DFT results

AuCl (gold monochloride) (I4_1/amd, No. 141), Se_Cl defect by r2SCAN+rVV10 with HSE06 band edges -> zero phonon line (hole capture at charge -1) 1.12 eV, relaxation energy (hole capture at charge -1) 0.14 eV, mean phonon energy (hole capture at charge -1) 17 meV, emission peak if radiative (hole capture at charge -1) 0.98 eV
C18H6F6N2O4 (P21/c), N vacancy by r2SCAN+rVV10 with HSE06 band edges -> zero phonon line (hole capture at charge -1) 2.56 eV, relaxation energy (hole capture at charge -1) 0.29 eV, mean phonon energy (hole capture at charge -1) 132 meV, classical barrier to nonradiative capture (hole capture at charge -1) 4.54 eV, emission peak if radiative (hole capture at charge -1) 2.28 eV, emission width at 300 K (hole capture at charge -1) 0.46 eV
Ba2SrO3 (Immm, No. 71), V_O defect, on the 4j site with fractional coordinates 0.5, 0, 0.15 by r2SCAN with HSE06 band edges (remark: further charges may be stable) -> zero phonon line (hole capture at charge +1) 2.21 eV, relaxation energy (hole capture at charge +1) 0.62 eV, mean phonon energy (hole capture at charge +1) 40 meV, lower bound on the Huang Rhys factor (hole capture at charge +1) 15.6, classical barrier to nonradiative capture (hole capture at charge +1) 1.01 eV, emission peak if radiative (hole capture at charge +1) 1.59 eV
Lu2Ti4O11 (C2/c), Lu on Ti's site, site 8f at 0.03 0.48 0.4 by r2SCAN with HSE06 band edges (remark: further charges may be stable) -> zero phonon line (electron capture at charge 0) 3.83 eV, relaxation energy (electron capture at charge 0) 1.23 eV, mean phonon energy (electron capture at charge 0) 56 meV, lower bound on the Huang Rhys factor (electron capture at charge 0) 21.8, classical barrier to nonradiative capture (electron capture at charge 0) 1.38 eV, emission peak if radiative (electron capture at charge 0) 2.60 eV
Y2Mo3O12 (yttrium molybdate) (P-42_1m, No. 113), H_i defect by r2SCAN with HSE06 band edges (remark: further charges may be stable) -> zero phonon line (hole capture at charge 0) 3.32 eV, relaxation energy (hole capture at charge 0) 1.27 eV, mean phonon energy (hole capture at charge 0) 82 meV, classical barrier to nonradiative capture (hole capture at charge 0) 0.83 eV, emission peak if radiative (hole capture at charge 0) 2.05 eV, emission width at 300 K (hole capture at charge 0) 0.79 eV
Ge(SO3)2 (P2_1/c, No. 14), C_O defect, 4e (0.28, 0.17, 0.97) by r2SCAN with HSE06 band edges -> zero phonon line (electron capture at charge +1) 2.54 eV, relaxation energy (electron capture at charge +1) 1.08 eV, mean phonon energy (electron capture at charge +1) 75 meV, classical barrier to nonradiative capture (electron capture at charge +1) 0.49 eV, emission peak if radiative (electron capture at charge +1) 1.46 eV, emission width at 300 K (electron capture at charge +1) 0.71 eV
Th2S5 (Pbcn, No. 60), P_S defect, 8d: 0.1, 0.4, 0.15 by r2SCAN with HSE06 band edges -> zero phonon line (electron capture at charge 0) 2.21 eV, relaxation energy (electron capture at charge 0) 0.46 eV, mean phonon energy (electron capture at charge 0) 22 meV, lower bound on the Huang Rhys factor (electron capture at charge 0) 21.2, classical barrier to nonradiative capture (electron capture at charge 0) 1.65 eV, emission peak if radiative (electron capture at charge 0) 1.75 eV
Sb2TeSe2 (R3m, No. 160), Sb_i defect by r2SCAN+rVV10 with HSE06 band edges (remark: further charges may be stable) -> zero phonon line (hole capture at charge +1) 0.38 eV, relaxation energy (hole capture at charge +1) 0.22 eV, mean phonon energy (hole capture at charge +1) 12 meV, lower bound on the Huang Rhys factor (hole capture at charge +1) 18.2, classical barrier to nonradiative capture (hole capture at charge +1) 0.03 eV
cubic zirconium oxide sulfide, S_i defect by r2SCAN with HSE06 band edges -> zero phonon line (electron capture at charge +2) 2.70 eV, relaxation energy (electron capture at charge +2) 1.27 eV, emission peak if radiative (electron capture at charge +2) 1.43 eV, emission width at 300 K (electron capture at charge +2) 0.64 eV
Sr3GeO5 (P4/ncc), O vacancy, site 4c at 0.25 0.25 0.21 by r2SCAN with HSE06 band edges (remark: further charges may be stable) -> zero phonon line (hole capture at charge +1) 2.91 eV, relaxation energy (hole capture at charge +1) 1.09 eV, mean phonon energy (hole capture at charge +1) 40 meV, lower bound on the Huang Rhys factor (hole capture at charge +1) 27.1, classical barrier to nonradiative capture (hole capture at charge +1) 0.75 eV, emission peak if radiative (hole capture at charge +1) 1.81 eV
Al7BN8 (Cm), interstitial As by r2SCAN with HSE06 band edges -> zero phonon line (hole capture at charge 0) 2.83 eV, mean phonon energy (hole capture at charge 0) 62 meV, emission peak if radiative (hole capture at charge 0) 1.68 eV
Ca3AsCl3 (Pm-3m, No. 221), As_i defect by r2SCAN+rVV10 with HSE06 band edges -> zero phonon line (hole capture at charge -2) 1.88 eV, relaxation energy (hole capture at charge -2) 1.54 eV
La3ONS2 (C2/m, No. 12), V_S defect, Wyck. 4i, x/a = 0.37, y/b = 0, z/c = 0.52 by r2SCAN with HSE06 band edges (remark: further charges may be stable) -> zero phonon line (hole capture at charge +1) 1.73 eV, relaxation energy (hole capture at charge +1) 0.53 eV, mean phonon energy (hole capture at charge +1) 30 meV, lower bound on the Huang Rhys factor (hole capture at charge +1) 17.8, classical barrier to nonradiative capture (hole capture at charge +1) 0.68 eV, emission peak if radiative (hole capture at charge +1) 1.20 eV
C15H13ClN2O2S (P-1, No. 2), V_H defect, Wyck. 2i, x/a = 0.37, y/b = 0.48, z/c = 0.38 by r2SCAN+rVV10 with HSE06 band edges (remark: further charges may be stable) -> zero phonon line (electron capture at charge 0) 1.96 eV, relaxation energy (electron capture at charge 0) 0.54 eV, mean phonon energy (electron capture at charge 0) 97 meV, classical barrier to nonradiative capture (electron capture at charge 0) 0.94 eV, emission peak if radiative (electron capture at charge 0) 1.42 eV, emission width at 300 K (electron capture at charge 0) 0.55 eV
CsTbZnSe3 (Cmcm, No. 63), Mg_Tb defect by r2SCAN+rVV10 with HSE06 band edges (remark: further charges may be stable) -> zero phonon line (electron capture at charge 0) 2.29 eV, relaxation energy (electron capture at charge 0) 0.94 eV, mean phonon energy (electron capture at charge 0) 18 meV, lower bound on the Huang Rhys factor (electron capture at charge 0) 53.0, classical barrier to nonradiative capture (electron capture at charge 0) 0.49 eV, emission peak if radiative (electron capture at charge 0) 1.35 eV
SrSnO3 (strontium tin oxide) (Imma, No. 74), Li_Sr defect by DD-RSH-CAM (remark: The perfect crystal gains by a distortion that a defect or a carrier set off in another calculation, so it is probably unstable at 0 K, and these numbers are for the undistorted form) -> zero phonon line (electron capture at charge 0) 2.91 eV, relaxation energy (electron capture at charge 0) 1.34 eV, mean phonon energy (electron capture at charge 0) 49 meV, lower bound on the Huang Rhys factor (electron capture at charge 0) 27.1, classical barrier to nonradiative capture (electron capture at charge 0) 0.46 eV, emission peak if radiative (electron capture at charge 0) 1.57 eV
hexagonal dilithium peroxide (P6_3/mmc, No. 194), Cl_O defect by r2SCAN with HSE06 band edges -> zero phonon line (hole capture at charge -1) 2.25 eV, relaxation energy (hole capture at charge -1) 1.18 eV, classical barrier to nonradiative capture (hole capture at charge -1) 0.24 eV, emission peak if radiative (hole capture at charge -1) 1.06 eV
2H-tungsten(IV) selenide (P6_3/mmc, No. 194), vanadium at the tungsten position by HSE06 -> zero phonon line (electron capture at charge 0) 1.18 eV, relaxation energy (electron capture at charge 0) 0.01 eV, emission peak if radiative (electron capture at charge 0) 1.17 eV, emission width at 300 K (electron capture at charge 0) 0.06 eV
Ra2In2O5 (Ima2, No. 46), O_i defect by r2SCAN with HSE06 band edges (remark: further charges may be stable) -> zero phonon line (electron capture at charge -1) 0.84 eV, relaxation energy (electron capture at charge -1) 0.93 eV, mean phonon energy (electron capture at charge -1) 38 meV, lower bound on the Huang Rhys factor (electron capture at charge -1) 24.3, classical barrier to nonradiative capture (electron capture at charge -1) 0.00 eV
NaBr·2H2O (P2_1/c, No. 14), V_H defect, 4e (0.37, 0.51, 0.24) by r2SCAN+rVV10 with HSE06 band edges -> zero phonon line (electron capture at charge 0) 3.70 eV, relaxation energy (electron capture at charge 0) 2.08 eV, mean phonon energy (electron capture at charge 0) 50 meV, classical barrier to nonradiative capture (electron capture at charge 0) 0.32 eV, emission peak if radiative (electron capture at charge 0) 1.63 eV, emission width at 300 K (electron capture at charge 0) 0.88 eV
CdSiP2 (cadmium silicon diphosphide) (I-42d, No. 122), As_Si defect by DD-RSH-CAM -> zero phonon line (hole capture at charge 0) 1.61 eV, relaxation energy (hole capture at charge 0) 0.24 eV, mean phonon energy (hole capture at charge 0) 39 meV, lower bound on the Huang Rhys factor (hole capture at charge 0) 6.1, classical barrier to nonradiative capture (hole capture at charge 0) 1.96 eV, emission peak if radiative (hole capture at charge 0) 1.37 eV
Ga2SiS (I-42d, No. 122), Mg_Ga defect by r2SCAN with HSE06 band edges -> zero phonon line (electron capture at charge 0) 1.35 eV, relaxation energy (electron capture at charge 0) 0.25 eV, mean phonon energy (electron capture at charge 0) 34 meV, lower bound on the Huang Rhys factor (electron capture at charge 0) 7.3, classical barrier to nonradiative capture (electron capture at charge 0) 1.23 eV, emission peak if radiative (electron capture at charge 0) 1.10 eV
GaAl3As4 (P-43m), Eu on Ga's site by r2SCAN with HSE06 band edges -> zero phonon line (electron capture at charge 0) 1.02 eV, relaxation energy (electron capture at charge 0) 0.11 eV, emission peak if radiative (electron capture at charge 0) 0.91 eV, emission width at 300 K (electron capture at charge 0) 0.18 eV
SrSeO3 (P21/m), O vacancy, site 2e at 0.83 0.25 0.89 by r2SCAN with HSE06 band edges (remark: further charges may be stable) -> zero phonon line (electron capture at charge +1) 3.19 eV, relaxation energy (electron capture at charge +1) 1.00 eV, mean phonon energy (electron capture at charge +1) 64 meV, lower bound on the Huang Rhys factor (electron capture at charge +1) 15.6, classical barrier to nonradiative capture (electron capture at charge +1) 1.21 eV, emission peak if radiative (electron capture at charge +1) 2.19 eV
MgSnO3 (R3c), Mg vacancy by r2SCAN with HSE06 band edges -> zero phonon line (electron capture at charge -1) 2.04 eV, relaxation energy (electron capture at charge -1) 1.08 eV, mean phonon energy (electron capture at charge -1) 56 meV, lower bound on the Huang Rhys factor (electron capture at charge -1) 19.2, classical barrier to nonradiative capture (electron capture at charge -1) 0.21 eV, emission peak if radiative (electron capture at charge -1) 0.95 eV
InAl3As4 (P-43m, No. 215), As_In defect by r2SCAN with HSE06 band edges -> zero phonon line (electron capture at charge +1) 1.13 eV, relaxation energy (electron capture at charge +1) 0.17 eV, mean phonon energy (electron capture at charge +1) 30 meV, lower bound on the Huang Rhys factor (electron capture at charge +1) 5.7, classical barrier to nonradiative capture (electron capture at charge +1) 1.34 eV, emission peak if radiative (electron capture at charge +1) 0.96 eV
Ba2Mg3F10 (C2/m, No. 12), V_Ba defect, Wyck. 4i, x/a = 0.11, y/b = 0, z/c = 0.72 by r2SCAN with HSE06 band edges (remark: further charges may be stable) -> zero phonon line (electron capture at charge -1) 6.51 eV, relaxation energy (electron capture at charge -1) 1.89 eV, mean phonon energy (electron capture at charge -1) 41 meV, lower bound on the Huang Rhys factor (electron capture at charge -1) 46.3, classical barrier to nonradiative capture (electron capture at charge -1) 2.82 eV, emission peak if radiative (electron capture at charge -1) 4.62 eV
Sr2MgTeO6 (C2/m, No. 12), F_O defect, on the 8j site with fractional coordinates 0.02, 0.26, 0.28 by r2SCAN with HSE06 band edges (remark: further charges may be stable) -> zero phonon line (hole capture at charge -1) 3.55 eV, relaxation energy (hole capture at charge -1) 1.40 eV, mean phonon energy (hole capture at charge -1) 62 meV, lower bound on the Huang Rhys factor (hole capture at charge -1) 22.7, classical barrier to nonradiative capture (hole capture at charge -1) 0.82 eV, emission peak if radiative (hole capture at charge -1) 2.15 eV
MgZn3S4 (I-42m, No. 121), V_Zn defect, 4d position, fractional coordinates 0, 0.5, 0.25 by r2SCAN with HSE06 band edges -> zero phonon line (electron capture at charge -1) 1.99 eV, relaxation energy (electron capture at charge -1) 0.50 eV, mean phonon energy (electron capture at charge -1) 28 meV, lower bound on the Huang Rhys factor (electron capture at charge -1) 17.6, classical barrier to nonradiative capture (electron capture at charge -1) 1.10 eV, emission peak if radiative (electron capture at charge -1) 1.49 eV
scheelite-type potassium metaperiodate, H_i defect by r2SCAN with HSE06 band edges -> zero phonon line (hole capture at charge 0) 2.79 eV, relaxation energy (hole capture at charge 0) 1.61 eV, mean phonon energy (hole capture at charge 0) 40 meV, lower bound on the Huang Rhys factor (hole capture at charge 0) 40.6, classical barrier to nonradiative capture (hole capture at charge 0) 0.22 eV, emission peak if radiative (hole capture at charge 0) 1.18 eV
Ag3P11 (Cm, No. 8), N_P defect, 2a site at (0.81, 0, 0.04) by r2SCAN with HSE06 band edges -> zero phonon line (hole capture at charge -2) 1.18 eV, relaxation energy (hole capture at charge -2) 0.32 eV, mean phonon energy (hole capture at charge -2) 18 meV, lower bound on the Huang Rhys factor (hole capture at charge -2) 17.3, classical barrier to nonradiative capture (hole capture at charge -2) 0.60 eV, emission peak if radiative (hole capture at charge -2) 0.87 eV
Bi2O2(SO4) (C2/c, No. 15), Cl_O defect, frac. coords [0.25, 0.47, 0.62], Wyckoff symbol 8f by r2SCAN with HSE06 band edges -> zero phonon line (hole capture at charge 0) 3.33 eV, relaxation energy (hole capture at charge 0) 1.11 eV, mean phonon energy (hole capture at charge 0) 44 meV, lower bound on the Huang Rhys factor (hole capture at charge 0) 25.3, classical barrier to nonradiative capture (hole capture at charge 0) 1.11 eV, emission peak if radiative (hole capture at charge 0) 2.22 eV